DFT results

r²SCAN gives ScZrF6 (Fm-3m) a first-neighbor distance r(Sc–F) of 2.05 Å and a first-neighbor distance r(Zr–F) of 2.08 Å.
r²SCAN predicts that In1 Mg8 Ni2 (C2/m, monoclinic) has a real part ε_1 of the complex permittivity for 633 nm light of -19 and an Im(ε) at 633 nm of 20.
r²SCAN gives Mo6 V5 W1 (Immm, orthorhombic) a reflectivity at 450 nm of 56 %, a reflectivity at 550 nm of 58 %, a reflectivity at 633 nm of 59 % and a reflectivity at 650 nm of 60 %.
r2SCAN+rVV10 predicts that Ag1 N1 Te2 (Cmmm, orthorhombic) has an electric field gradient V_zz at Ag of 12.1 ×10²¹ V/m², an asymmetry parameter of the electric field gradient at Ag of 0.10, an electric field gradient V_zz at N of -11.4 ×10²¹ V/m², an asymmetry parameter of the electric field gradient at N of 0.01, a modulus of the nitrogen nuclear quadrupole coupling e²Qq/h of 5.65 MHz and a position of the highest-frequency peak in the nitrogen NQR spectrum of 4.25 MHz.
r2SCAN+rVV10 gives NaAlTe2 (Pna21) a formation energy from the elements of -0.8 eV per atom.
PET-OMat-S (machine-learned potential) gives InIrLi2 (I4/mmm) a B_0 of 70 GPa.
r2SCAN+rVV10 with HSE06 band edges predicts that the point defect O_Se in orthorhombic diantimony triselenide (site 4c at 0.24 0.25 0.23, in the growth that favours it most) (remark: The perfect crystal gains by a distortion that a defect or a carrier set off in another calculation, so it is probably unstable at 0 K, and these numbers are for the undistorted form) has a formation energy at the VBM for charge state 0 of 0.43 eV, a formation energy at the VBM for charge state -1 of 2.03 eV and a formation energy at the VBM for charge state -2 of 2.82 eV.
r2SCAN+U gives Tl2PbNpF8 (I-4m2) a Tl 6s PDOS per atom integrated over occupied states of 1.9, a normalized first moment of the occupied Tl 6s projected density of states about the VBM of -2.23 eV, a Tl 6p PDOS per atom integrated over occupied states of 0.4, a normalized first moment of the occupied Tl 6p projected density of states about the VBM of -3.86 eV, a Pb 6s PDOS per atom integrated over occupied states of 1.9 and a normalized first moment of the occupied Pb 6s projected density of states about the VBM of -5.63 eV.